Calculated properties

| Crystal | Symmetry | Theory | Result |
|---|---|---|---|
| orthorhombic Zr2At3Cl3 | Amm2 | r2SCAN+rVV10 | nearest neighbours (Zr–Cl) 2.56 Å; nearest neighbours (Zr–At) 2.96 Å |
| tetragonal BaLa2ZnS5 | I4/mcm | DFT-r2SCAN | electronic permittivity 6.25; ionic permittivity 14.8; refractive index 2.50; birefringence 0.044; reflectance below the gap 0.184; electronic polarisability 33.3 Å³ per formula unit |